| formula | symmetry | functional | direct absorption at 589 nm [per μm] | efficiency of an ideal solar cell 0.5 μm thick by direct absorption [%] |
|---|---|---|---|---|
| Pr3Au3Sb4 | I-43d, no. 220 | r²SCAN+rVV10 shifted to the HSE06 gap | 73 | 22.0 |
| Sr2FeOsO6 | Fm-3m, no. 225 | r²SCAN+U shifted to the HSE06 gap | 0.00 | 14.9 |